Simulation summary

HSE predicts that C18H26N2O14S2 (space group P-1) has a calculated direct gap Eg^dir of 4.18 eV and a calculated Eg (with SOC) of 4.12 eV.

r²SCAN gives YAg8 (space group I4/mmm) a formation energy per atom of -0.05 eV/atom.

r²SCAN predicts that Zr5TaGe4 (space group P4/m) (remark: metallic, and in good metals electrons carry most of the heat) has a K/G of 1.56, a longitudinal speed of sound of 5.69 km/s, a transverse sound velocity of 3.34 km/s, a Debye-averaged speed of sound of 3.70 km/s, a Debye temperature θD of 414 K and an amorphous limit of the lattice thermal conductivity of 0.97 W m⁻¹ K⁻¹.

r2SCAN+rVV10 gives La3InSe2 (space group Immm) a maximum ρλ over the transport axes of 53.5 ×10⁻¹⁶ Ω m².